DFT results

r²SCAN+rVV10 gives Tl2MgF4 [I4/mmm] a unit-cell volume of 222.5 Å³, a number of atoms in the cell of 14 and a volume per atom of 15.89 Å³.